Simulation summary

* W2Ir2ZrHf (Imm2, no. 44): optB88-vdW (remark: doubtful: the cell and its end members may not have kept one structure) energy of mixing from HfZrW4 and HfZrIr4 in the F-43m structure -69.27 meV/atom